1:2 ordered perovskite Ba$_3$MgNb$_2$O$_9$
functional: r2SCAN meta-GGA
effective hole mass parallel to the ab plane: 2.1 mₑ
hole effective mass along the c axis: 2.1 mₑ

Ba$_2$CeGaS$_5$ in Cmc2$_1$
functional: r²SCAN+rVV10
m$_h$* (∥ a): 23 mₑ

C$_{18}$H$_{13}$Br$_2$Cl in C2
functional: r²SCAN+rVV10
m$_h$* (∥ b): 1.6 mₑ
hole mass 16° off the a-axis: 21 mₑ

CaCo(SO$_4$)$_2$ in C2/m
functional: r²SCAN+U
m$_h$* (∥ b): 21 mₑ
hole mass 8° off the a-axis: 26 mₑ
hole mass 8° off the ab-plane normal: 45 mₑ

Li$_6$NClF$_2$ in C2/m
functional: r2SCAN meta-GGA
m$_h$* (∥ b): 1.6 mₑ
hole effective mass at 11 degrees from the crystallographic c direction: 5.1 mₑ
hole mass 11° off the bc-plane normal: 22 mₑ

BaAuTeF in P4/nmm
functional: r²SCAN+rVV10
effective hole mass parallel to the ab plane: 0.40 mₑ

Cs$_2$Na$_2$NpSe$_4$ in C2/m
functional: r²SCAN+rVV10
hole mass 10° off the a-axis: 0.94 mₑ
hole mass 10° off the ab-plane normal: 3.7 mₑ
m$_h$* (∥ b): 5.6 mₑ

SrInAs in P3m1
functional: r²SCAN+rVV10
effective hole mass parallel to the ab plane: 0.67 mₑ
hole effective mass along the c axis: 0.13 mₑ

RbAgThS$_3$ in Cmcm
functional: r²SCAN+rVV10
m$_h$* (∥ a): 0.94 mₑ
hole effective mass along the c axis: 2.0 mₑ
m$_h$* (∥ b): 7.4 mₑ

TbGaTeO$_6$ in P312
functional: r2SCAN meta-GGA
effective hole mass parallel to the ab plane: 7.4 mₑ
hole effective mass along the c axis: 3.7 mₑ

Rb$_3$CeTb$_3$Se$_8$ in R$\bar{3}$m
functional: r²SCAN+rVV10
effective hole mass parallel to the ab plane: 0.73 mₑ
hole effective mass along the c axis: 9.3 mₑ

Hg$_2$P$_2$Se$_6$ in C2/c
functional: r²SCAN+rVV10
hole mass 2° off the bc-plane normal: 0.88 mₑ
m$_h$* (∥ b): 1.4 mₑ
hole effective mass at 2 degrees from the crystallographic c direction: 1.8 mₑ